Calculated properties

Calculations on CuNiSe2 (P-1) with r²SCAN yield a quadrupole coupling size (Ni) of 10.9 MHz and a highest NQR line (Ni) of 6.23 MHz.

Calculations on RbPdF4 (C2/c, monoclinic) with r²SCAN yield an energy above hull of 35 meV/atom, a cohesive energy of 3.47 eV/atom and a density of 4.64 g/cm³.

With r²SCAN+rVV10 with HSE06 band edges, we obtain for Ag(100) deposited on ZnSnSb2(100) (remark: this method failed a lab check: a barrier's change between two metals on one substrate) an electron barrier of 0.385 eV and a hole barrier of -0.0229 eV.

With LDA, we obtain for Sr2AuAs (Fm-3m, cubic) a computed smallest direct gap of 0.767 eV.

With r²SCAN, we obtain for In2BiTe (R-3m) a phonon-limited resistivity at 300 K of 24.0 μΩ cm.

Calculations on La5Si2Sb (I4/mcm, tetragonal) with r²SCAN yield an elastic constant (C11) of 107 GPa, an elastic constant (C12) of 33.9 GPa, an elastic constant (C13) of 35.1 GPa, an elastic constant (C33) of 61.4 GPa, an elastic constant (C44) of 23.2 GPa and an elastic constant (C66) of 24.4 GPa.

Calculations on CaTaNbO6 (P-31c) with r²SCAN yield a nearest neighbours (Nb–O) of 1.99 Å, a nearest neighbours (Ta–O) of 1.99 Å and a nearest neighbours (Ca–O) of 2.40 Å.

With HSE06, we obtain for Cu2InBi (Pmm2, orthorhombic) a computed band gap of 0.00 eV.

Calculations on Ni2RhZn (I4/mmm, tetragonal) with r²SCAN yield a colour CIELAB (L*) of 86, a colour CIELAB (a*) of -2, a colour CIELAB (b*) of 5 and a colour CIELAB (C*) of 6.

Calculations on Ba3SrCl8 (Pm-3m, cubic) with HSE06 (remark: doubtful: it includes the strain energy of another functional's geometry) yield an energy of mixing from SrCl2 and BaCl2 in the Fm-3m structure of 5.501 meV/atom.

Calculations on BaPdPtO6 (P312, trigonal) (T/K = 600) with r²SCAN yield a cubic forces at classical thermal displacements percent of harmonic of 21, a four phonon percent of heat carrying phonons scattering of 14 and a tunnelling percent of conductivity of 7.

Calculations on the cubic GeTe(110)/cubic ZrO2(110) heterojunction, coincidence cell 3 with r²SCAN+rVV10 with HSE06 band edges yield a valence offset (film less substrate) of 4.59 eV and a conduction offset (film less substrate) of -0.127 eV.